DFT results

Formula; Symmetry; Functional; Linear specific heat coefficient at the r2SCAN level [mJ/(mol K²)]
NbZr₅N₆; #12; r2SCAN with the coupling to phonons; 21.15
Ga₈Ag₃Tb₃; #71; r2SCAN with the coupling to phonons; 7.68
Cd₂Hg; #139; r2SCAN with the coupling to phonons; 3.63
AlCu₂Tb; #225; r2SCAN with the coupling to phonons; 4.83
InNi₂Pr₂; #127; r2SCAN with the coupling to phonons; 11.46
Sc6Sb5Se; C2/m; r2SCAN with the coupling to phonons; 7.44
InPtSc; #189; r2SCAN with the coupling to phonons; 10.07